DFT results

| formula | space group | case | method | remark | result |
|---|---|---|---|---|---|
| Y3Ru3Al | Cmcm, no. 63 | - | r2SCAN | - | Y 4d PDOS per atom integrated over occupied states 1.9; occupied Y 4d band centre relative to EF -2.11 eV; Ru 4d PDOS per atom integrated over occupied states 7.5; occupied Ru 4d band centre relative to EF -2.15 eV; Al 3p PDOS per atom integrated over occupied states 2.1; occupied Al 3p band centre relative to EF -2.64 eV |
| Ti2Au2In | P4/mbm, no. 127 | - | r2SCAN | - | ρλ product along the least favorable axis 46.9 ×10⁻¹⁶ Ω m² |
| Sc2MnAl3 | P6_3/mmc, no. 194 | - | r2SCAN | - | plasma frequency ωp 2.77 eV; root-mean-square Fermi velocity 3.12 ×10⁵ m/s; ρ0λ product 21.8 ×10⁻¹⁶ Ω m²; lowest free-carrier plasma energy 2.41 eV; maximum plasma frequency 3.39 eV; resistivity–mean free path product along the best axis 14.9 ×10⁻¹⁶ Ω m² |
| TaRuRhPt | Pmmm, no. 47 | Ru-99 Moessbauer spectrometry | r2SCAN | - | Ru Mössbauer shift δ (w.r.t. Ru metal) -0.16 mm/s; Ru quadrupole coupling constant -0.26 mm/s; electric field gradient Vzz at Ru -3.40 ×10²¹ V/m²; electric field gradient asymmetry η at the ruthenium nucleus 0.04 |
| CaMgAsI | R-3m, no. 166 | - | rVV10 | - | lowest optical phonon frequency at Γ (imaginary shown as negative) 39.30 cm^-1 |
| ZnInGaTe2S2 | P1, no. 1 | - | r2SCAN+rVV10 | - | mean Bader charge on zinc atoms 0.77 e; mean Bader charge on indium atoms 1.07 e; mean Bader charge on gallium atoms 1.01 e; mean Bader charge on tellurium atoms -0.51 e; mean Bader charge on sulfur atoms -0.92 e |
| Hf2TiSiC4 | P3m1, no. 156 | - | HSE06 | - | calculated band-gap energy 1.7 eV |
| Y4Ti3GeO14 | R-3m | O vacancy, site 18h at 0.13 0.87 0.44 | HSE06 | further charges may be stable | charge-state transition level (0/2+) referenced to the VBM 3.60 eV; charge-state transition level (0/2+) under the CBM 0.89 eV |
| Li5La5Si4N12 | P-4b2, no. 117 | point defect V_Si, growth conditions giving the lowest defect formation energy | r2SCAN with HSE06 band edges | - | E_form at the VBM (q = +2) 1.58 eV; E_form at the VBM (q = +1) 3.24 eV; E_form at the VBM (q = -1) 7.43 eV; E_form at the VBM (q = -2) 9.61 eV; E_form at the VBM (q = -3) 11.83 eV; E_form at the VBM (q = -4) 14.01 eV |
| Ce2Ta2O7Cl2 | C2/m | - | r2SCAN+U | - | elastic modulus c44 56.6 GPa; elastic modulus c55 42.5 GPa; elastic modulus c66 67.3 GPa; elastic modulus c15 -21.5 GPa; elastic modulus c25 -1.5 GPa; elastic modulus c35 -20.3 GPa |
| CaP2N4 | Cc, no. 9 | holes | r2SCAN + SOC | - | (S²σ/τ)_max at room temperature 15 ×10¹⁰ W/(m K² s); (S²σ/τ)_max at T = 600 K 31 ×10¹⁰ W/(m K² s); (S²σ/τ)_max at T = 900 K 38 ×10¹⁰ W/(m K² s) |
| KSr3Br7 | Cmcm, no. 63 | - | HSE06 | - | calculated minimum direct band gap 4.96 eV; calculated Eg^SOC 4.91 eV |
| FeInF6 | R-3, no. 148 | 600 K | r2SCAN+U | - | lattice thermal conductivity κL in the a direction 2.3 W/(m·K); κL along b 2.3 W/(m·K); κL,c 3.1 W/(m·K) |
| Sc4Pt3Cu | R-3m, no. 166 | - | r2SCAN | - | DOS at the Fermi level 0.54 per eV per atom |
| Sr3CoC3PN2 | Pm, no. 6 | - | GW (G0W0 from PBEsol) | - | calculated band-gap energy 1.2 eV |
| Cs2PtC2 | P-3m1, no. 164 | negative charge carriers (e⁻) | HSE06 + SOC | - | (S²σ/τ)_max at room temperature 17 ×10¹⁰ W/(m K² s); (S²σ/τ)_max at T = 600 K 43 ×10¹⁰ W/(m K² s); (S²σ/τ)_max at T = 900 K 67 ×10¹⁰ W/(m K² s) |
| MgO | - | Zn_i migration, neutral | RPA+ on HSE06's orbitals | this method missed its lab check | energy barrier for migration in three dimensions 0.87 eV |
| Zn2Ga8Al3 | Cmmm, no. 65 | - | r2SCAN | - | plasma frequency ωp 7.54 eV; root-mean-square Fermi velocity 11.2 ×10⁵ m/s; ρ0λ product 10.3 ×10⁻¹⁶ Ω m²; lowest free-carrier plasma energy 7.37 eV; maximum plasma frequency 7.63 eV; resistivity–mean free path product along the best axis 10.0 ×10⁻¹⁶ Ω m² |
| Pd2HfSn | Pmmn, no. 59 | - | r2SCAN | - | unscreened free-electron (Drude) plasma energy 2.93 eV; unscreened plasma energy (minimum over polarisation directions) 2.57 eV; energy of the lowest plasmon mode 13.30 eV; solar-weighted absorptance of an optically thick sample 49 %; daylight transmission at 10 nm thickness 26 %; width of the hyperbolic frequency range 0.00 eV |
| CrFe2Ni | P4/mmm, no. 123 | at 2.5 GPa | PBEsol+DMFT | - | maximum long-time d-shell magnetic moment in the paramagnetic phase 1.191 μB; largest instantaneous d-shell moment m_inst 2.386 μB; quasiparticle mass enhancement 2.610 |
| Sr4Al6O12(SO4) | I-43m, no. 217 | negative charge carriers (e⁻) | HSE06 + SOC | - | (S²σ/τ)_max at room temperature 3.0 ×10¹⁰ W/(m K² s); (S²σ/τ)_max at T = 600 K 8.2 ×10¹⁰ W/(m K² s); (S²σ/τ)_max at T = 900 K 15 ×10¹⁰ W/(m K² s) |
| CuTaNbTe4 | Pm, no. 6 | - | r2SCAN | - | elastic modulus c46 2.3 GPa |
| YbMgCdP2 | P3m1 | - | r2SCAN | - | r2SCAN band gap without spin-orbit coupling 0.11 eV |
| NbW5Mo4 | P4/mmm | - | r2SCAN | - | Nb 4d PDOS at EF (states/eV/Nb atom) 0.50; W 5d PDOS at EF (states/eV/W atom) 0.39; Mo 4d PDOS at EF (states/eV/Mo atom) 0.36 |
| Cu2ZrTe2Se | C2/m, no. 12 | - | r2SCAN + SOC | The undoped crystal's own electrons and holes change the coefficient by 10 μV/K or more up to 10¹⁸ per cm³ at 300 K, up to 10¹⁹ at 600 K and up to 10²⁰ at 900 K, and the second set's often at heavier doping and lower temperature too. Those values hang on the gap, and on giving electrons and holes the same relaxation time. r2SCAN usually makes a gap too narrow. HSE06 gives these bands a gap of 0.60 eV | intrinsic σ/τ along the most conductive axis at room temperature 0.041 ×10¹⁸ per Ω m s; intrinsic σ/τ along the most conductive axis at 600 K 1.1 ×10¹⁸ per Ω m s; intrinsic σ/τ along the most conductive axis at 900 K 3.8 ×10¹⁸ per Ω m s; undoped electrical conductivity over relaxation time along the second principal axis at room temperature 0.0091 ×10¹⁸ per Ω m s; undoped electrical conductivity over relaxation time along the second principal axis at 600 K 0.24 ×10¹⁸ per Ω m s; undoped electrical conductivity over relaxation time along the second principal axis at 900 K 0.86 ×10¹⁸ per Ω m s |
| C6H8AgN3O2 | P21 | holes | r2SCAN + SOC | - | thermoelectric power at 600 K and a carrier density of 1e+18 cm⁻³ 755 μV/K; thermoelectric power at 600 K and a carrier density of 1e+19 cm⁻³ 556 μV/K; thermoelectric power at 600 K and a carrier density of 1e+20 cm⁻³ 358 μV/K; thermoelectric power at 600 K and a carrier density of 1e+21 cm⁻³ 157 μV/K |
| Y3Pd2Si3 | Cmcm, no. 63 | negative charge carriers (e⁻) | HSE06 + SOC | - | thermoelectric power at room temperature and a carrier density of 1e+18 cm⁻³ 3 μV/K; thermoelectric power at room temperature and a carrier density of 1e+19 cm⁻³ 3 μV/K; thermoelectric power at room temperature and a carrier density of 1e+20 cm⁻³ 3 μV/K |
| Li2SrNb2O7 | I4/mmm | -0.5% biaxial strain in the (001) plane | GW (G0W0 from PBE) | - | calculated Eg (direct) 3.512 eV |
| LaAcIn2Se4 | P2/m, no. 10 | - | r2SCAN+rVV10 | - | electric field gradient Vzz at La 3.02 ×10²¹ V/m²; electric field gradient asymmetry η at the lanthanum nucleus 0.19; magnitude of the La quadrupole coupling constant 15.0 MHz; highest NQR transition frequency for La 3.21 MHz; electric field gradient Vzz at Ac 8.57 ×10²¹ V/m²; electric field gradient asymmetry η at the actinium nucleus 0.36 |
| TlGaTe2 | I4/mcm, no. 140 | - | LAK | - | formation energy -0.5 eV atom⁻¹ |
| YZnPO | R-3m | O vacancy, in the growth that favours it most | r2SCAN with HSE06 band edges | further charges may be stable | E_form at the VBM (q = +2) 0.66 eV; E_form at the VBM (q = +1) 0.99 eV; E_form at the VBM (q = 0) 1.95 eV |
| Ba6Sc2Ga4O15 | Cc, no. 9 | - | r2SCAN | - | calculated band-gap energy 4.2 eV |